| Crystal | Symmetry | Theory | Electron density-of-states effective mass [mₑ] | 300 K effective density of conduction-band states NC [cm⁻³] | Spacing of the two lowest CBs [eV] | mh [mₑ] | Hole DOS effective mass [mₑ] | Effective density of states in the valence band at 300 K [cm⁻³] |
|---|---|---|---|---|---|---|---|---|
| monoclinic Al2SeSCl2 | Cm | r²SCAN+rVV10 | 2.0 | 7.1e+19 | 0.64 | 1.5 | 2.7 | 1.1e+20 |
| trigonal PbBAsO5 | P3_1 | r2SCAN | 1.8 | 6.1e+19 | 0.41 | 2.9 | 5.8 | 3.5e+20 |
| Ca2ZnP2 | P21/c | r2SCAN | 2.7 | 1.1e+20 | 0.00 | 0.72 | 0.86 | 2e+19 |
| monoclinic ErHo2K3Se6 | C2/m | r²SCAN+rVV10 | 1.3 | 3.9e+19 | 0.39 | 0.68 | 1.3 | 3.9e+19 |